Computed values

Formula; Symmetry; Functional; Result
Nb2Ir2Au; P4/mbm; r2SCAN; "interband ε2 (3 eV) 21; interband ε2 (5 eV) 16"
NbNi4Zn3; R-3m; r2SCAN; "interband ε2 (0.5 eV) 63; interband ε2 (0.75 eV) 47; interband ε2 (1 eV) 28; interband ε2 (1.25 eV) 21; interband ε2 (1.5 eV) 23; interband ε2 (2 eV) 35"
Co₂TaB₂; I4/mmm; r2SCAN; "interband ε2 (3 eV) 13; interband ε2 (5 eV) 9.3"
Ni₇Ce₂P₄; Pmn2₁; r2SCAN; "interband ε2 (0.5 eV) 68; interband ε2 (0.75 eV) 41; interband ε2 (1 eV) 32; interband ε2 (1.25 eV) 28; interband ε2 (1.5 eV) 25; interband ε2 (2 eV) 18"
Ni₂Ca₃Si₇; Cmmm; r2SCAN; "interband ε2 (3 eV) 15; interband ε2 (5 eV) 7.8"
In₅ZnSc₂; Amm2; r2SCAN; "interband ε2 (0.5 eV) 49; interband ε2 (0.75 eV) 57; interband ε2 (1 eV) 65; interband ε2 (1.25 eV) 53; interband ε2 (1.5 eV) 40; interband ε2 (2 eV) 28"
Ga₃Ir₂Sr₄; C2/m; r2SCAN; "interband ε2 (0.5 eV) 41; interband ε2 (0.75 eV) 31; interband ε2 (1 eV) 35; interband ε2 (1.25 eV) 24; interband ε2 (1.5 eV) 17; interband ε2 (2 eV) 11"
Ir₄MgSc₅; P4/mmm; r2SCAN; "interband ε2 (0.5 eV) 74; interband ε2 (0.75 eV) 59; interband ε2 (1 eV) 59; interband ε2 (1.25 eV) 36; interband ε2 (1.5 eV) 24; interband ε2 (2 eV) 13"